Simulation summary

formula, symmetry, case, functional, remark, result
cristobalite-type PNO, "I2₁2₁2₁, no. 24", -1% biaxial strain in the (010) plane, PET-MAD-S 1.6 (machine-learned potential), -, "energy relative to the unstrained cell 1.381 meV/atom; mean in-plane stress, positive in tension -1.888 GPa"
TeAsCl, "P6₃mc, no. 186", -2.4% uniaxial strain along [1-100], rVV10, -, "energy relative to the unstrained cell 2.919 meV/atom; uniaxial stress, positive in tension -1.415 GPa"
BaSrCo₄P₈, "P4/mmm, no. 123", +3% biaxial strain in the (001) plane, r²SCAN, doubtful, energy relative to the unstrained cell 19.24 meV/atom
MgZrIrIn, F-43m, +3% uniaxial strain along [110], TM, -, "energy relative to the unstrained cell 7.368 meV/atom; uniaxial stress, positive in tension 4.531 GPa"